orthorhombic MgSO₃ in Pnma, orthorhombic / r²SCAN + SOC / valence spin splitting 0.00 meV / valence spin splitting coefficient α 0.00 eV Å / conduction spin splitting 0.00 meV / conduction spin splitting coefficient α 0.00 eV Å
orthorhombic Nb₂O₅ in P2₁2₁2₁, orthorhombic / r²SCAN + SOC / valence spin splitting 2 meV / conduction spin splitting 62 meV
triclinic LaSe₂I₂ in P1̄, triclinic / r²SCAN + SOC / valence spin splitting 0.00 meV / valence spin splitting coefficient α 0.00 eV Å / conduction spin splitting 0.00 meV / conduction spin splitting coefficient α 0.00 eV Å
Mg2Al2Te2Se3 in P-3m1 / r²SCAN + SOC / valence spin splitting 0.00 meV / valence spin splitting coefficient α 0.00 eV Å / conduction spin splitting 0.00 meV / conduction spin splitting coefficient α 0.00 eV Å
tetragonal SnHgTl₂Te₄ in I4̄2m, tetragonal / r²SCAN + SOC / valence spin splitting 0.00 meV / valence spin splitting coefficient α 0.07 eV Å / conduction spin splitting 7 meV
orthorhombic Ag₂GeTe₂Se in Cmc2₁, orthorhombic / r²SCAN + SOC / valence spin splitting 13 meV / conduction spin splitting 67 meV / conduction spin splitting coefficient α 1.8 eV Å
monoclinic C₁₈H₁₂Br₂O₂ in P2₁, monoclinic / r²SCAN + SOC / valence spin splitting 1 meV / conduction spin splitting 0.00 meV
Janus SnSeS in P3m1, trigonal / r²SCAN + SOC / valence spin splitting 0.00 meV / conduction spin splitting 5 meV
RbH4Cl in Pmmn / r²SCAN + SOC / valence spin splitting 0.00 meV / valence spin splitting coefficient α 0.00 eV Å / conduction spin splitting 0.00 meV / conduction spin splitting coefficient α 0.00 eV Å
tetragonal ordered ZnSn₀.₅Si₀.₅N₂ in I4̄, tetragonal / r²SCAN + SOC / valence spin splitting 21 meV / conduction spin splitting 0.00 meV
monoclinic C₁₅H₁₈BrNO₃ in P2₁, monoclinic / r²SCAN + SOC / valence spin splitting 0.00 meV / conduction spin splitting 0.00 meV
monoclinic CsNbP₂O₈ in C2/m, monoclinic / r²SCAN + SOC / valence spin splitting 0.00 meV / valence spin splitting coefficient α 0.00 eV Å / conduction spin splitting 0.00 meV / conduction spin splitting coefficient α 0.00 eV Å